Computed values

formula  space group  functional  resistivity rise at 300 K [% per K]  resistivity at 77 K [μΩ cm]  resistivity of 8nm wire along best of three axes at 300 K [μΩ cm]  current weighted mean free path at 300 K [nm]  Drude lifetime at 300 K [fs]  electronic thermal conductivity by Wiedemann Franz at 300 K [W/(m K)]
BaNb4O6  No. 123  r²SCAN  0.43  2.1  47  10  18  29